Simulation summary

Q: What does r2SCAN+rVV10 give for Ba<sub>2</sub>KOPSrTe (space group Imm2)?
A: The average sound velocity v<sub>m</sub> is 2.28 km/s, the maximum speed of sound in any direction is 4.12 km/s, the speed of the slowest acoustic mode in its slowest direction is 1.67 km/s, the polycrystalline acoustic impedance is 15.9 MRayl and the κ<sub>min</sub> (Cahill, 300 K) is 0.42 W/(m·K).